DFT results

Task: estimate the r²SCAN result for Cu3Ni9Ta4 in No. 25.
Answer: unscreened plasma energy of free electrons 3.55 eV, least unscreened plasma energy over polarisations 3.13 eV, lowest plasmon 15.90 eV, sunlight absorbed by an opaque piece 44 %, daylight through a 10 nm film 16 % and width of hyperbolic range 0.00 eV